C20H24As2Cl2O4S4 in P-1, No. 2
functional: r2SCAN+rVV10
C–H nearest-neighbor distance: 1.08 Å
C–O nearest-neighbor distance: 1.35 Å
nearest-neighbour spacing d(C–C): 1.39 Å
C–S nearest-neighbor distance: 1.85 Å
As–S nearest-neighbor distance: 2.21 Å
As–Cl nearest-neighbor distance: 2.31 Å